Computed values

When NbWRu2Ni4Si10 in C2 is calculated with DFT-r2SCAN, the smallest first-neighbour distance of tungsten is 2.445 Å and the distance from tungsten to the furthest atom in its first coordination sphere is 2.910 Å.